| Formula | Space group | Method | E_above_hull [meV per atom] | Atomisation energy per atom [eV atom⁻¹] | Total density of states (TDOS) at EF [per eV per atom] | Band value of the electronic specific heat coefficient [mJ/(mol K²)] | Density [g/cc] | E_form (SOC) [eV atom⁻¹] |
|---|---|---|---|---|---|---|---|---|
| HfZrTiNi2Pd2As4 | Pm | r2SCAN meta-GGA | 27 | 4.97 | 0.16 | 4.2 | 8.64 | -0.814 |
| YNiSn2 | Immm | r2SCAN meta-GGA | 32 | 4.39 | 0.40 | 3.76 | 7.40 | -0.568 |